Computed values

chalcopyrite ZnSiSb₂, CB electrons by r2SCAN+SOC (remark: The undoped crystal's own electrons and holes change the coefficient by 10 μV/K or more up to 10¹⁹ per cm³ at 900 K, and the second set's often at heavier doping and lower temperature too. Those values hang on the gap, and on giving electrons and holes the same relaxation time. r2SCAN usually makes a gap too narrow. HSE06 gives these bands a gap of 1.02 eV) => maximum S²σ/τ at 300 K 23 ×10¹⁰ W/(m K² s), maximum S²σ/τ at 600 K 69 ×10¹⁰ W/(m K² s), maximum S²σ/τ at 900 K 120 ×10¹⁰ W/(m K² s)
LaBi3S6 (space group P21/m), electrons by HSE06+SOC => maximum S²σ/τ at 300 K 5.3 ×10¹⁰ W/(m K² s), maximum S²σ/τ at 600 K 9.6 ×10¹⁰ W/(m K² s), maximum S²σ/τ at 900 K 12 ×10¹⁰ W/(m K² s)